Simulation summary

formula	case	method	remark	total magnetic moment in charge state 0 [μ_B]	total magnetic moment in charge state -1 [μ_B]
3C-silicon carbide	(C(Si)–V(Si)) defect complex	DFT-HSE06	C_Si–v_Si can rearrange into a lower defect	0	3